Formula  Theory  Remark  Static dielectric constant
amorphous Zr40Hf32Al28 oxide  r2SCAN meta-GGA  a learned potential made the glass  18.692